HSE06 predicts that SrLu2O2F4 [P-3m1, No. 164] has a computed minimum direct band gap of 6.92 eV.